Formula	Space group	Method	Absolute difference between majority- and minority-spin VBM energies [eV]	Energy separation between the spin-up and spin-down conduction band minima [eV]
rhombohedral EuZr(BO₃)₂	#148	r2SCAN	4.50	0.11
monoclinic CeP₇	#14	r2SCAN	0.02	0.03
monoclinic FrCoVF₆	#12	r2SCAN+U	1.20	1.27
orthorhombic La₄CoO₈	#65	r2SCAN+U	0.05	0.16
warwickite-type CoFeO(BO₃)	-	r2SCAN+U	0.07	2.03
rhombohedral ordered Sr₃.₅Ca₀.₅RhO₆	#155	r2SCAN	0.17	2.29
tetragonal Fr₃MnBr₅	#140	r2SCAN+U+rVV10	0.06	0.29
MgCoMn3O8	C2/m	r2SCAN+U	1.02	0.69
rhombohedral Na₄CePu₃S₈	#166	r2SCAN	2.18	0.96
monoclinic ScPuBr₅	#11	r2SCAN+rVV10	2.77	0.39
Na4CeY3S8	R-3m	r2SCAN	2.05	0.04
monoclinic FeP₅O₁₅	#11	r2SCAN+U+rVV10	0.09	5.47
monoclinic Eu₄B₄O₁₁F₂	#15	r2SCAN	0.42	3.95
orthorhombic SrNiPdO₄	#74	r2SCAN+U	1.03	0.05
triclinic Na₂CrTi₂Se₆	#2	r2SCAN	0.37	0.05
monoclinic CaLa₂RuO₆	#14	r2SCAN	0.60	1.72